| Formula | Functional | Remark | Electron Schottky barrier [eV] | Hole Schottky barrier [eV] |
|---|---|---|---|---|
| HfSiS(001) [P4/nmm] contact on CdSe(10-10) [P6_3mc] | r²SCAN+rVV10 with HSE06 band edges | this method failed a lab check: a barrier's change between two metals on one substrate | 0.08 | 1.38 |
| TbHg(100) [Pm-3m] contact on 4H SiC(11-20) | r²SCAN+rVV10 with HSE06 band edges | this method failed a lab check: a barrier's change between two metals on one substrate; 4f levels left out | 1.97 | 1.17 |